{"formula": "TaNb3O10", "sg": "Pm", "xc": "DFT-r2SCAN", "conventional cell volume [Å³]": 241.2, "number of formula units Z": 1}
{"formula": "NpGa2Si", "sg": "Cmcm", "xc": "DFT-r2SCAN", "unit cell volume [Å³]": 301.1, "number of formula units Z": 4}
{"formula": "Lu3Ru3GeAs2", "sg": "P-62m", "xc": "DFT-r2SCAN", "unit cell volume (Z = 1) [Å³]": 155.6}
{"formula": "SbGa2P3", "sg": "Imm2", "xc": "PET-OMat-S (machine-learned potential)", "cell volume V [Å³]": 271.8, "number of formula units Z": 2}